DFT results

When KCdMnBr5 in C2/c is calculated with r²SCAN+U+rVV10 shifted to the HSE06 gap, the refractive index at long wavelengths is 1.83, the electronic permittivity is 3.36, the refractive index at 589 nm is 1.88, the birefringence at long wavelengths is 0.040, the birefringence at 589 nm is 0.046 and the Abbe number is 24. We ran r²SCAN+U+rVV10 shifted to the HSE06 gap on MnAl2I6Br2 in C2/m and found that its refractive index at long wavelengths is 1.97, its electronic permittivity is 3.88, its refractive index at 589 nm is 2.03, its birefringence at long wavelengths is 0.064, its birefringence at 589 nm is 0.071 and its Abbe number is 22. We ran r²SCAN+U shifted to the HSE06 gap on Na4MnSbO6 in P1 and found that its refractive index at long wavelengths is 1.82, its electronic permittivity is 3.30, its refractive index at 589 nm is 1.86, its birefringence at long wavelengths is 0.161, its birefringence at 589 nm is 0.187 and its Abbe number is 20. When CH14CoN11O7 in I41md is calculated with r²SCAN+rVV10 shifted to the HSE06 gap, the refractive index at long wavelengths is 1.76, the electronic permittivity is 3.09, the refractive index at 589 nm is 1.80, the birefringence at long wavelengths is 0.153, the birefringence at 589 nm is 0.190 and the Abbe number is 24.